With vdW-DF-cx, we obtain for Mg2Ir3Sb [P-3m1] a cell volume V (Z = 1) of 92.61 Å³. Calculations on LiBaPt [P-6m2] with DFT-r2SCAN yield a cell volume V (3 atoms) of 77.01 Å³ and a volume per atom of 25.67 Å³. Calculations on AcSeBr [P4/nmm] with DFT-r2SCAN yield a cell volume V of 206.9 Å³, a number of formula units Z of 2 and a volume per atom of 34.48 Å³. With DFT-r2SCAN, we obtain for ilmenite NiTiO3 (remark: not the ground state) a cell volume V (hexagonal axes, Z = 6) of 300.1 Å³ and a volume per atom of 10.00 Å³.